compound; symmetry; case; method; substitution energy [eV]
MgLa2Zn3Ga4; C222, orthorhombic; Ge_{Ga} (site 2 of 3), substituted fraction x = 1/12; HSE06; 0.1
Ge7S2Se2Te3; Cm, monoclinic; Sn_{Ge} (site 6 of 7), substituted fraction x = 1/28; PET-MAD-S 1.6 (machine-learned potential); -0.4
AgAl3As2Te2; P-4m2; Se substituting for Te, 1 in 8; PBEsol; -0.6